DFT results

Gd1 Mo1 O5 (P2_1/c)
functional: r²SCAN
unit cell volume: 416.1 Å³
number of formula units Z: 4

B2 AlRh (Pm-3m)
functional: SevenNet-l3i5 (machine-learned potential)
unit cell volume (Z = 1): 27.16 Å³